Simulation summary

We ran PBEsol on orthorhombic CoCuMo₂ in No. 25 and found that its formation energy is 0.1 eV per atom.
We ran MACE-MPA-0 (machine-learned potential) on trigonal Cu₅In₄Pt in No. 156 and found that its formation energy is 0.2 eV per atom.
When SbF3 in Ama2 is calculated with optB88-vdW, the formation energy is -2.5 eV per atom. When SbF3 (Ama2) is measured, the formation enthalpy is -217.2 kcal/mol, or -2.355 eV/atom (298 K).
When tetragonal GaGeRu₂ in No. 123 is calculated with r2SCAN, the formation energy is -0.3 eV per atom.
We ran RPA@r2SCAN on cubic Cu₂NiTi in No. 216 and found that its formation energy is -0.2 eV per atom.
We ran r2SCAN on hexagonal ordered Zr₀.₅Ti₀.₅Sb₀.₅P₀.₅ in No. 187 and found that its formation energy is -1.1 eV per atom.
When tetragonal AsRh₄Sc₃Te₃Ti in No. 111 is calculated with r2SCAN+rVV10, the formation energy is -1.1 eV per atom.
We ran r2SCAN on tetragonal Nb₈O₇W₆ in No. 123 and found that its formation energy is -1.4 eV per atom.
When trigonal AgCl₉Cs₃Mn₂ in No. 164 is calculated with r2SCAN+U+rVV10, the formation energy is -1.8 eV per atom.
We ran r2SCAN+rVV10 on tetragonal Ga₂InRu in No. 136 and found that its formation energy is -0.3 eV per atom.
When trigonal CsF₆RbW in No. 156 is calculated with PET-MAD-S 1.6 (machine-learned potential), the formation energy is -2.8 eV per atom.
When hexagonal Mo₃O₈Zn₂ in No. 186 is calculated with LAK, the formation energy is -2.1 eV per atom.